When MnGa3O6 (space group P-1) is calculated with r2SCAN+U, the net moment is 0.00 μB/formula unit.
When Cs2PbSnTe4 (space group P-1) is calculated with r2SCAN+rVV10, the total spin moment is 0.00 μB per formula unit.
We ran BEEF-vdW on Y3PdAg2In3 (space group P-62m) and found that its total magnetic moment per formula unit is 0.00 μB.
When ZrTi2N3 (space group Immm) is calculated with r²SCAN, the total magnetic moment is 0.00 μB/formula unit.